Simulation summary

otavite (CdCO3) (R-3c) was studied in r2SCAN, where its per-axis u_rms of C at T = 0 K equals 5.2 pm, its per-axis u_rms of C at room temperature equals 9.0 pm, its per-axis u_rms of O at T = 0 K equals 6.3 pm, its per-axis u_rms of O at room temperature equals 11.1 pm, its per-axis u_rms of Cd at T = 0 K equals 3.9 pm and its per-axis u_rms of Cd at room temperature equals 9.1 pm.